Simulation summary

compound & space group & method & result \\
\hline
Sc$_2$Rh$_5$Si & Pbam, no. 55 & r2SCAN & principal component of the electric field gradient at the scandium site -0.40 ×10²¹ V/m²; EFG asymmetry parameter η at the Sc site 0.41; magnitude of the Sc quadrupole coupling constant 2.12 MHz; highest-frequency Sc NQR line 0.446 MHz; principal component of the electric field gradient at the silicon site 2.30 ×10²¹ V/m²; EFG asymmetry parameter η at the Si site 0.81 \\
TiCoSi & P-62m & r2SCAN & principal component of the electric field gradient at the titanium site 1.31 ×10²¹ V/m²; EFG asymmetry parameter η at the Ti site 0.63; magnitude of the Ti quadrupole coupling constant 7.84 MHz; highest-frequency Ti NQR line 1.61 MHz; principal component of the electric field gradient at the silicon site 1.43 ×10²¹ V/m²; EFG asymmetry parameter η at the Si site 0.88 \\
RbLi2CuSe2 & I4/mmm & r²SCAN+rVV10 & principal component of the electric field gradient at the rubidium site 1.00 ×10²¹ V/m²; EFG asymmetry parameter η at the Rb site 0.00; magnitude of the Rb quadrupole coupling constant 3.24 MHz; highest-frequency Rb NQR line 1.62 MHz; principal component of the electric field gradient at the lithium site 0.046 ×10²¹ V/m²; EFG asymmetry parameter η at the Li site 0.00 \\
K$_2$NiVS$_4$ & Fddd, no. 70 & r²SCAN+rVV10 & principal component of the electric field gradient at the potassium site 1.11 ×10²¹ V/m²; EFG asymmetry parameter η at the K site 0.84; magnitude of the K quadrupole coupling constant 1.61 MHz; highest-frequency K NQR line 0.896 MHz; principal component of the electric field gradient at the nickel site -13.2 ×10²¹ V/m²; EFG asymmetry parameter η at the Ni site 0.25 \\
VCoIr$_6$ & P4/mmm, no. 123 & r2SCAN & principal component of the electric field gradient at the vanadium site -0.41 ×10²¹ V/m²; EFG asymmetry parameter η at the V site 0.00; magnitude of the V quadrupole coupling constant 0.521 MHz; highest-frequency V NQR line 0.112 MHz; EFG asymmetry parameter η at the Co site 0.00 \\
Mn$_4$Se$_3$S$_2$ & C2/m, no. 12 & r2SCAN & principal component of the electric field gradient at the sulfur site 3.98 ×10²¹ V/m²; EFG asymmetry parameter η at the S site 0.82; magnitude of the S quadrupole coupling constant 6.68 MHz; highest-frequency S NQR line 3.70 MHz \\
KAgF$_4$ & I4/mcm, no. 140 & r2SCAN & principal component of the electric field gradient at the potassium site -0.57 ×10²¹ V/m²; EFG asymmetry parameter η at the K site 0.00; magnitude of the K quadrupole coupling constant 0.836 MHz; highest-frequency K NQR line 0.418 MHz; principal component of the electric field gradient at the silver site -19.4 ×10²¹ V/m²; EFG asymmetry parameter η at the Ag site 0.10 \\
BaMg2PdAl & P4/mmm & r2SCAN & principal component of the electric field gradient at the magnesium site -3.49 ×10²¹ V/m²; magnitude of the Mg quadrupole coupling constant 16.8 MHz; highest-frequency Mg NQR line 4.99 MHz; principal component of the electric field gradient at the palladium site -2.84 ×10²¹ V/m² \\
Y$_3$Sn$_2$ & P4/mbm, no. 127 & r2SCAN & principal component of the electric field gradient at the tin site 14.9 ×10²¹ V/m²; EFG asymmetry parameter η at the Sn site 0.21 \\
SrV$_4$O$_{10}$ & Cm, no. 8 & r²SCAN+U & principal component of the electric field gradient at the strontium site -4.95 ×10²¹ V/m²; EFG asymmetry parameter η at the Sr site 0.50; magnitude of the Sr quadrupole coupling constant 36.5 MHz; highest-frequency Sr NQR line 5.96 MHz \\
Li$_2$Ag$_2$Al & C2/m, no. 12 & r2SCAN & principal component of the electric field gradient at the lithium site -0.02 ×10²¹ V/m²; principal component of the electric field gradient at the silver site -1.06 ×10²¹ V/m²; EFG asymmetry parameter η at the Ag site 0.00; principal component of the electric field gradient at the aluminum site 0.90 ×10²¹ V/m²; EFG asymmetry parameter η at the Al site 0.03; magnitude of the Al quadrupole coupling constant 3.19 MHz \\
Dy$_2$O$_2$(SO$_4$) & C2/c, no. 15 & r2SCAN & principal component of the electric field gradient at the sulfur site 1.12 ×10²¹ V/m²; EFG asymmetry parameter η at the S site 0.22; magnitude of the S quadrupole coupling constant 1.87 MHz; highest-frequency S NQR line 0.943 MHz \\
Cs$_2$SnSb & Pmc2$_1$, no. 26 & r²SCAN+rVV10 & principal component of the electric field gradient at the tin site -12.0 ×10²¹ V/m²; EFG asymmetry parameter η at the Sn site 0.83 \\
La$_3$Rh$_2$Ge$_3$ & Cmcm, no. 63 & r2SCAN & principal component of the electric field gradient at the rhodium site 7.92 ×10²¹ V/m²; EFG asymmetry parameter η at the Rh site 0.26 \\
Cr$_2$NiRh & Pmmn, no. 59 & r2SCAN & principal component of the electric field gradient at the chromium site -1.15 ×10²¹ V/m²; EFG asymmetry parameter η at the Cr site 0.38; magnitude of the Cr quadrupole coupling constant 4.18 MHz; highest-frequency Cr NQR line 2.14 MHz; principal component of the electric field gradient at the nickel site 1.65 ×10²¹ V/m²; EFG asymmetry parameter η at the Ni site 0.65 \\
ScMgRh$_2$ & P4/mmm, no. 123 & r2SCAN & principal component of the electric field gradient at the scandium site 0.23 ×10²¹ V/m²; EFG asymmetry parameter η at the Sc site 0.00; magnitude of the Sc quadrupole coupling constant 1.23 MHz; highest-frequency Sc NQR line 0.264 MHz; principal component of the electric field gradient at the magnesium site 0.06 ×10²¹ V/m²; EFG asymmetry parameter η at the Mg site 0.00 \\
C12H12CdN4O5S & P-1 & r²SCAN+rVV10 & principal component of the electric field gradient at the cadmium site -5.12 ×10²¹ V/m²; EFG asymmetry parameter η at the Cd site 0.59; principal component of the electric field gradient at the sulfur site 15.5 ×10²¹ V/m²; EFG asymmetry parameter η at the S site 0.47; magnitude of the S quadrupole coupling constant 26.0 MHz; highest-frequency S NQR line 13.5 MHz \\
Nb$_2$Rh$_9$Cu & P4/mmm, no. 123 & r2SCAN & principal component of the electric field gradient at the niobium site -0.79 ×10²¹ V/m²; EFG asymmetry parameter η at the Nb site 0.00; magnitude of the Nb quadrupole coupling constant 6.13 MHz; highest-frequency Nb NQR line 1.02 MHz; principal component of the electric field gradient at the copper site 0.76 ×10²¹ V/m²; EFG asymmetry parameter η at the Cu site 0.00 \\
C9H9CuNO2S & P-1 & r²SCAN+rVV10 & principal component of the electric field gradient at the nitrogen site 9.56 ×10²¹ V/m²; EFG asymmetry parameter η at the N site 0.46; magnitude of the N quadrupole coupling constant 4.72 MHz; highest-frequency N NQR line 4.09 MHz; principal component of the electric field gradient at the copper site -5.19 ×10²¹ V/m²; EFG asymmetry parameter η at the Cu site 0.45 \\
SrCa$_3$Rh & P-1, no. 2 & r2SCAN & principal component of the electric field gradient at the strontium site -2.75 ×10²¹ V/m²; EFG asymmetry parameter η at the Sr site 0.25; magnitude of the Sr quadrupole coupling constant 20.3 MHz; highest-frequency Sr NQR line 3.36 MHz; principal component of the electric field gradient at the rhodium site 2.46 ×10²¹ V/m²; EFG asymmetry parameter η at the Rh site 0.60 \\
Y4Pt3Ag & R-3m & r2SCAN & principal component of the electric field gradient at the silver site -1.87 ×10²¹ V/m²; EFG asymmetry parameter η at the Ag site 0.00 \\
CsMnTe$_2$ & C2/m, no. 12 & r²SCAN+rVV10 & principal component of the electric field gradient at the cesium site 8.11 ×10²¹ V/m²; EFG asymmetry parameter η at the Cs site 0.16; magnitude of the Cs quadrupole coupling constant 0.673 MHz; highest-frequency Cs NQR line 0.144 MHz; principal component of the electric field gradient at the manganese site 1.12 ×10²¹ V/m²; EFG asymmetry parameter η at the Mn site 0.46 \\
Sr2MnRh4Sn3 & P-4m2 & r2SCAN & principal component of the electric field gradient at the strontium site 0.85 ×10²¹ V/m²; EFG asymmetry parameter η at the Sr site 0.72; magnitude of the Sr quadrupole coupling constant 6.23 MHz; highest-frequency Sr NQR line 0.993 MHz; principal component of the electric field gradient at the manganese site 2.35 ×10²¹ V/m²; EFG asymmetry parameter η at the Mn site 0.00 \\
TlMn$_2$In$_2$Cl$_7$ & C2/m, no. 12 & r²SCAN+U+rVV10 & principal component of the electric field gradient at the indium site 2.80 ×10²¹ V/m²; EFG asymmetry parameter η at the In site 0.66; magnitude of the In quadrupole coupling constant 52.2 MHz; highest-frequency In NQR line 8.40 MHz \\